Gd2ZrO5 (P21/c), temperature: 300 by r2SCAN+U → r2SCAN+U BTE 4ph share of heat-carrying phonon scattering at room temperature 17.7 %, Λ_50 (r2SCAN+U phonon BTE, 300 K) 19.6 nm